{"formula": "La2Fe2S5", "sg": "Cmc21", "xc": "r2SCAN", "cell volume [Å³]": 744.5, "number of atoms in the cell": 36}
{"formula": "KBiO2", "sg": "P4mm", "xc": "PBEsol", "unit-cell volume (4 atoms) [Å³]": 69.85}
{"formula": "scandium orthotantalate (ScTaO4)", "sg": "Pc", "xc": "vdW-DF-C09", "conventional cell volume [Å³]": 128.2, "number of formula units Z": 2}
{"formula": "SrGe7N10", "sg": "Pc", "xc": "r2SCAN", "volume of the unit cell (36 atoms) [Å³]": 501.5, "volume per atom [Å³]": 13.93}
{"formula": "hexagonal trisodium antimonide", "xc": "LDA", "volume of the unit cell [Å³]": 218.0, "number of atoms in the cell": 8}
{"formula": "CaAg4Ga", "sg": "F-43m", "xc": "r2SCAN", "cell volume (Z = 4) [Å³]": 477.1}
{"formula": "Mn4Pt5Ga2", "sg": "P4mm", "xc": "r2SCAN", "volume of the unit cell (Z = 1) [Å³]": 171.1}
{"formula": "CuNi5Zn2", "sg": "I4/mmm", "xc": "HSEsol", "volume of the conventional unit cell [Å³]": 176.4, "number of atoms in the cell": 16, "volume per atom [Å³]": 11.02}